r2SCAN+rVV10 gives Nb6CN2 [P312] a unit-cell volume (9 atoms) of 122.0 Å³.

PET-OMAD-S (machine-learned potential) gives PbSiGe2 [R3m] a unit-cell volume (hexagonal axes, Z = 3) of 312.9 Å³ and a volume per atom of 26.08 Å³.

r2SCAN+D3(BJ) predicts that SnHfS2Te2 [P3m1] has a unit-cell volume of 160.2 Å³ and a number of atoms in the cell of 6.

BEEF-vdW gives Cs [Im-3m] a unit-cell volume (2 atoms) of 245.4 Å³.

DFT (r2SCAN) predicts that Rb2YbZnF6 [Fm-3m] has a unit-cell volume (40 atoms) of 643.2 Å³ and a volume per atom of 16.08 Å³.

DFT (r2SCAN) gives IrNi2Ta [Cmcm] a unit-cell volume (Z = 4) of 208.2 Å³.

DFT (r2SCAN) gives LaAl3C3 [R3m] a unit-cell volume (hexagonal axes) of 284.8 Å³, a number of atoms in the cell of 21 and a volume per atom of 13.56 Å³.

DFT (PBEsol) gives PtSeO4 [Cmcm] a unit-cell volume of 281.1 Å³ and a number of formula units Z of 4.

DFT (r2SCAN) predicts that Bi8Nb16Ta28Cs [Cmmm] has a unit-cell volume (106 atoms) of 2237 Å³.

DFT (PBE) predicts that LaInGa [P-6m2] has a unit-cell volume of 81.13 Å³ and a number of atoms in the cell of 3.

PET-MAD-S 1.6 (machine-learned potential) gives AuPt [R-3m] a unit-cell volume (hexagonal axes) of 97.91 Å³, a number of atoms in the cell of 6 and a volume per atom of 16.32 Å³.

r2SCANh gives MnZrO3 [R3c] a unit-cell volume (hexagonal axes) of 362.4 Å³, a number of atoms in the cell of 30 and a volume per atom of 12.08 Å³.

r2SCAN+rVV10 predicts that AuSi [Imma] has a unit-cell volume (Z = 4) of 156.2 Å³.

B3LYP gives MgB2O4 [Cccm] a unit-cell volume of 234.2 Å³ and a number of atoms in the cell of 28.

optPBE-vdW gives AlCuRu [Fmmm] a unit-cell volume of 332.7 Å³, a number of atoms in the cell of 24 and a volume per atom of 13.86 Å³.

DFT (r2SCAN) predicts that SnPd5Ge [P4/mmm] has a unit-cell volume (Z = 1) of 112.7 Å³.

r2SCAN+rVV10 gives Cd5Te4Se [I-4] a unit-cell volume of 5334 Å³ and a number of formula units Z of 16.

DFT (PBEsol) gives Ga4MoVZr [I-4m2] a unit-cell volume (14 atoms) of 215.6 Å³ and a volume per atom of 15.40 Å³.

SCAN predicts that γ-FeSi2 has a unit-cell volume (12 atoms) of 152.6 Å³ and a volume per atom of 12.72 Å³.

SevenNet-l3i5 (machine-learned potential) predicts that bct Sn [I4/mmm] has a unit-cell volume (2 atoms) of 56.22 Å³ and a volume per atom of 28.11 Å³.

MACE-MPA-0 (machine-learned potential) predicts that PtCoRuSi6 [Cmcm] has a unit-cell volume (Z = 4) of 533.0 Å³.

DFT (PBEsol) gives Bi3Sr2Rb5 [I4/mmm] a unit-cell volume (20 atoms) of 924.7 Å³ and a volume per atom of 46.23 Å³.

DFT (PBE) predicts that TaScLi [P6_3/mmc] has a unit-cell volume (Z = 2) of 112.0 Å³.

SevenNet-0 (machine-learned potential) predicts that BiMnO [R-3m] has a unit-cell volume (hexagonal axes, Z = 6) of 365.2 Å³.